Calculated properties

## Sb3Sr3V (space group I-4m2, #119)
r²SCAN results
remark: the magnetic order is undecided
maximum local magnetic moment: 2.39 μ_B
J_s: 0.00 T
Fermi-level spin polarization magnitude: 0.00 %
energy gain of the FM state over the most stable alternative spin configuration: -1 meV per magnetic atom

## ordered W0.25Mo0.75Te0.5Se0.5S (space group P3m1, #156)
r²SCAN+rVV10 results
rigidity modulus: 35.6 GPa
Young modulus: 87.3 GPa
Poisson's ratio (μ): 0.23
crystallographic density D_x: 6.87 g/cm³
bulk modulus (K): 40.3 GPa

## Li2NpPbSe4 (space group P2/m, #10)
r²SCAN results
density of states effective mass for electrons: 16 m_e
conduction band effective density of states N_c at 300 K: 1.6e+21 cm^-3
energy separation to the next conduction band of the same spin: 0.00 eV
m_h*: 0.77 m_e
m_h* (DOS): 1.7 m_e
effective DOS N_v (T = 300 K): 5.8e+19 cm^-3

## AuKS2 (space group P4/mbm, #127)
r²SCAN results
static k value: 8.9